## strontium zirconate/PbZr<sub>0.75</sub>Ti<sub>0.25</sub>O<sub>3</sub> interface grown on PbZr<sub>0.75</sub>Ti<sub>0.25</sub>O<sub>3</sub>(001)
a dielectric-dependent hybrid+SOC results
remark: this method failed a lab check: barrier for electrons
conduction band offset E<sub>c</sub>(second layer) − E<sub>c</sub>(first layer): -1.393 eV